{"compound": "GaY₃S₆", "space_group": "Cmc2₁, #36", "method": "r2SCAN+rVV10", "unit cell volume [Å³]": 906.0, "number of formula units Z": 4, "volume per atom [Å³]": 22.65}
{"compound": "In₂ZnGeN₄", "space_group": "P4̄, #81", "method": "DFT-r2SCAN", "unit cell volume [Å³]": 534.8, "number of formula units Z": 5}
{"compound": "C₈H₈Cl₄", "space_group": "P2₁/c, #14", "method": "HSE06+D3", "cell volume V (40 atoms) [Å³]": 503.2}
{"compound": "RbKSn2I6", "space_group": "R3", "method": "r2SCAN+rVV10", "cell volume V (hexagonal axes) [Å³]": 1346, "number of atoms in the cell": 30}
{"compound": "alarsite (aluminum arsenate)", "method": "r2SCAN+rVV10", "unit cell volume (18 atoms) [Å³]": 239.8, "volume per atom [Å³]": 13.32}
{"compound": "LaCs₃Br₆", "space_group": "R3̄c, #167", "method": "DFT-r2SCAN", "unit-cell volume (hexagonal axes, Z = 6) [Å³]": 2851}
{"compound": "ScYF₆", "space_group": "Fm3̄m, #225", "method": "SevenNet-0 (machine-learned potential)", "unit cell volume [Å³]": 608.1, "number of formula units Z": 4}
{"compound": "RuCoGdGe₂", "space_group": "I4̄m2, #119", "method": "DFT-r2SCAN", "unit cell volume (10 atoms) [Å³]": 168.4}
{"compound": "TiHfC₂", "space_group": "R3̄m, #166", "method": "DFT-r2SCAN", "unit cell volume (hexagonal axes) [Å³]": 136.1, "number of formula units Z": 3}
{"compound": "Al₄Rh", "space_group": "R3̄m, #166", "method": "DFT-PBE", "conventional cell volume (hexagonal axes) [Å³]": 236.0, "number of formula units Z": 3, "volume per atom [Å³]": 15.73}
{"compound": "Ga₂RuSc₂", "space_group": "C2/m, #12", "method": "DFT-r2SCAN", "conventional cell volume (20 atoms) [Å³]": 361.6}
{"compound": "SnSiO₄", "space_group": "Cmmm, #65", "method": "rigid-ion Morse (force field)", "unit-cell volume [Å³]": 121.0, "number of formula units Z": 2}
{"compound": "AlCuPtY₃Mg₃", "space_group": "P6̄, #174", "method": "MACE-MPA-0 (machine-learned potential)", "volume of the unit cell [Å³]": 201.8, "number of atoms in the cell": 9}
{"compound": "CuB₅Se₄", "space_group": "I4̄, #82", "method": "DFT-r2SCAN", "cell volume V [Å³]": 275.6, "number of formula units Z": 2}
{"compound": "AlCa₃", "space_group": "Pm3̄m, #221", "method": "PET-OMat-S (machine-learned potential)", "cell volume V [Å³]": 126.5, "number of atoms in the cell": 4}
{"compound": "W₂BiErO₉", "space_group": "Pnma, #62", "method": "rev-vdW-DF2", "unit-cell volume (Z = 4) [Å³]": 711.9, "volume per atom [Å³]": 13.69}